First-principles data

Calculations on BaCaCdBr6 [P-31c] with r²SCAN+rVV10 yield a formation energy from the elements of -1.91 eV per atom.
With r²SCAN, we obtain for tetragonal Co₄Zn₃N₅ [No. 119] a formation energy from the elements of 0.27 eV per atom.
Calculations on K2MgPuSe4 [P2/m] with r²SCAN+rVV10 yield a formation energy from the elements of -1.56 eV per atom.
With r²SCAN, we obtain for tetragonal Bi₃Sc₆Sr [No. 99] a formation energy from the elements of -0.48 eV per atom.
With r²SCAN, we obtain for monoclinic In₃ZnAu₂Ca₂ [No. 8] a formation energy from the elements of -0.60 eV per atom.
With r²SCAN+rVV10, we obtain for trigonal GaZnPO [No. 143] a formation energy from the elements of -0.98 eV per atom.
Calculations on rhombohedral Ta₂LuB₆ [No. 166] with r²SCAN yield a formation energy from the elements of -0.81 eV per atom.
Calculations on trigonal SnZrScN [No. 164] with PET-OMAD-S (machine-learned potential) yield a formation energy from the elements of -1.37 eV per atom.